formula & symmetry & method & result \\
\hline
orthorhombic Ag$_{4}$Sn$_{4}$Y$_{3}$ & Immm, no. 71 & r²SCAN & interband ε$_{2}$ at 3 eV 19; interband ε$_{2}$ at 5 eV 6.8 \\
rhombohedral C & R-3m, no. 166 & r²SCAN+rVV10 & interband ε$_{2}$ at 3 eV 5.1; interband ε$_{2}$ at 5 eV 3.5 \\
rhombohedral LaSe$_{2}$Y & R-3m, no. 166 & r²SCAN+rVV10 & interband ε$_{2}$ at 0.5 eV 23; interband ε$_{2}$ at 0.75 eV 5.8; interband ε$_{2}$ at 1 eV 2.7; interband ε$_{2}$ at 1.25 eV 2.2; interband ε$_{2}$ at 1.5 eV 1.9; interband ε$_{2}$ at 2 eV 2.9 \\
orthorhombic Ga$_{2}$Mg$_{4}$Pd & Cmmm, no. 65 & r²SCAN & interband ε$_{2}$ at 0.5 eV 37; interband ε$_{2}$ at 0.75 eV 35; interband ε$_{2}$ at 1 eV 40; interband ε$_{2}$ at 1.25 eV 42; interband ε$_{2}$ at 1.5 eV 33; interband ε$_{2}$ at 2 eV 17 \\
tetragonal Ag$_{3}$AlLa & I4mm, no. 107 & r²SCAN & interband ε$_{2}$ at 0.5 eV 90; interband ε$_{2}$ at 0.75 eV 59; interband ε$_{2}$ at 1 eV 33; interband ε$_{2}$ at 1.25 eV 30; interband ε$_{2}$ at 1.5 eV 12; interband ε$_{2}$ at 2 eV 12 \\
rhombohedral Fe$_{3}$RuSc$_{2}$ & R-3m, no. 166 & r²SCAN & interband ε$_{2}$ at 3 eV 15; interband ε$_{2}$ at 5 eV 8.2 \\
hexagonal CuSiYb & P6$_{3}$/mmc, no. 194 & r²SCAN & interband ε$_{2}$ at 3 eV 2.4; interband ε$_{2}$ at 5 eV 8.6 \\
orthorhombic Ag$_{4}$GaMg$_{3}$ & Immm, no. 71 & r²SCAN & interband ε$_{2}$ at 0.5 eV 82; interband ε$_{2}$ at 0.75 eV 45; interband ε$_{2}$ at 1 eV 27; interband ε$_{2}$ at 1.25 eV 27; interband ε$_{2}$ at 1.5 eV 21; interband ε$_{2}$ at 2 eV 15 \\
orthorhombic NbRbSe$_{3}$ & Cmc2$_{1}$, no. 36 & r²SCAN+rVV10 & interband ε$_{2}$ at 3 eV 7.5; interband ε$_{2}$ at 5 eV 6.4 \\
cubic AgAuHfZn & F-43m, no. 216 & r²SCAN & interband ε$_{2}$ at 0.5 eV 2.0; interband ε$_{2}$ at 0.75 eV 31; interband ε$_{2}$ at 1 eV 37; interband ε$_{2}$ at 1.25 eV 31; interband ε$_{2}$ at 1.5 eV 25; interband ε$_{2}$ at 2 eV 11 \\
Ga4SnBi & F-43m & r²SCAN & interband ε$_{2}$ at 3 eV 6.4; interband ε$_{2}$ at 5 eV 1.4 \\
tetragonal GeHfPt$_{5}$ & P4/mmm, no. 123 & r²SCAN & interband ε$_{2}$ at 0.5 eV 8.6; interband ε$_{2}$ at 0.75 eV 14; interband ε$_{2}$ at 1 eV 15; interband ε$_{2}$ at 1.25 eV 17; interband ε$_{2}$ at 1.5 eV 21; interband ε$_{2}$ at 2 eV 38 \\
Ti2CrPd & P4/mmm & r²SCAN & interband ε$_{2}$ at 0.5 eV 53; interband ε$_{2}$ at 0.75 eV 38; interband ε$_{2}$ at 1 eV 35; interband ε$_{2}$ at 1.25 eV 33; interband ε$_{2}$ at 1.5 eV 29; interband ε$_{2}$ at 2 eV 20 \\
tetragonal InSi$_{2}$Y$_{2}$ & P4/mbm, no. 127 & r²SCAN & interband ε$_{2}$ at 0.5 eV 37; interband ε$_{2}$ at 0.75 eV 31; interband ε$_{2}$ at 1 eV 25; interband ε$_{2}$ at 1.25 eV 21; interband ε$_{2}$ at 1.5 eV 23; interband ε$_{2}$ at 2 eV 24 \\
triclinic AgCu$_{4}$Pd$_{4}$ & P-1, no. 2 & r²SCAN & interband ε$_{2}$ at 0.5 eV 38; interband ε$_{2}$ at 0.75 eV 35; interband ε$_{2}$ at 1 eV 37; interband ε$_{2}$ at 1.25 eV 31; interband ε$_{2}$ at 1.5 eV 24; interband ε$_{2}$ at 2 eV 17 \\
tetragonal AgCa$_{2}$Cu$_{3}$Sb$_{4}$ & P-4m2, no. 115 & r²SCAN & interband ε$_{2}$ at 0.5 eV 34; interband ε$_{2}$ at 0.75 eV 17; interband ε$_{2}$ at 1 eV 11; interband ε$_{2}$ at 1.25 eV 6.4; interband ε$_{2}$ at 1.5 eV 4.9; interband ε$_{2}$ at 2 eV 13 \\
orthorhombic CPTi$_{3}$ & Cmcm, no. 63 & r²SCAN & interband ε$_{2}$ at 3 eV 13; interband ε$_{2}$ at 5 eV 10 \\
ThCo5 & P6/mmm & r²SCAN & interband ε$_{2}$ at 0.5 eV 84; interband ε$_{2}$ at 0.75 eV 76; interband ε$_{2}$ at 1 eV 46; interband ε$_{2}$ at 1.25 eV 40; interband ε$_{2}$ at 1.5 eV 32; interband ε$_{2}$ at 2 eV 29 \\
tetragonal PtRh$_{9}$V$_{2}$ & P4/mmm, no. 123 & r²SCAN & interband ε$_{2}$ at 3 eV 20; interband ε$_{2}$ at 5 eV 5.2 \\
rhombohedral Al$_{4}$Ir$_{2}$LaPd & R-3m, no. 166 & r²SCAN & interband ε$_{2}$ at 0.5 eV 44; interband ε$_{2}$ at 0.75 eV 56; interband ε$_{2}$ at 1 eV 42; interband ε$_{2}$ at 1.25 eV 27; interband ε$_{2}$ at 1.5 eV 20; interband ε$_{2}$ at 2 eV 15 \\
Ni7GaSb2As2 & I4/mmm & r²SCAN & interband ε$_{2}$ at 3 eV 11; interband ε$_{2}$ at 5 eV 7.0 \\
rhombohedral La$_{8}$P$_{3}$SeTe$_{4}$ & R-3m, no. 166 & r²SCAN+rVV10 & interband ε$_{2}$ at 0.5 eV 30; interband ε$_{2}$ at 0.75 eV 12; interband ε$_{2}$ at 1 eV 14; interband ε$_{2}$ at 1.25 eV 5.1; interband ε$_{2}$ at 1.5 eV 2.5; interband ε$_{2}$ at 2 eV 1.6 \\
TiCuSi & Pnma & r²SCAN & interband ε$_{2}$ at 3 eV 13; interband ε$_{2}$ at 5 eV 11 \\
Nb4AlC3 & P63/mmc & r²SCAN & interband ε$_{2}$ at 3 eV 21; interband ε$_{2}$ at 5 eV 11 \\